Calculated properties

Calculations on Cr3NiRh4 (space group I4/mmm) with r2SCAN meta-GGA yield a C11 of 289 GPa, a C12 of 134 GPa, a C13 of 154 GPa, a C33 of 292 GPa, a C44 of 154 GPa and a C66 of 153 GPa.